{"compound": "CuAl2Se3I", "space_group": "Cm", "method": "HSE06", "net moment per formula unit [μB]": 0.00}
{"compound": "CaMgO2", "space_group": "P4/mmm", "method": "r2SCAN", "magnetic moment [μB per formula unit]": 0.00}
{"compound": "Co2Pd2Ni3", "space_group": "R3m", "method": "PBEsol", "remark": "another spin order may be lower", "net moment per formula unit [μB]": 6.05}
{"compound": "LiAu5O8", "space_group": "P-4m2", "method": "r2SCAN", "total magnetic moment [μB per formula unit]": 0.00}